DFT results

When CaPb₃ [Pm3̄m, cubic] is calculated with vdW-DF-cx, the unit cell volume (4 atoms) is 117.9 Å³.
We ran r²SCAN on FeCo₂Sn₄ [I4/mmm, tetragonal] (remark: doubtful) and found that its unit cell volume is 244.0 Å³ and its number of formula units Z is 2.
When TiGeTe4 [P2/m] is calculated with r2SCAN+D4, the unit cell volume is 171.7 Å³ and the number of formula units Z is 1.
When CoAlCrBSe₆ [P3̄, trigonal] is calculated with r2SCAN+rVV10, the unit cell volume (80 atoms) is 1613 Å³ and the volume per atom is 20.16 Å³.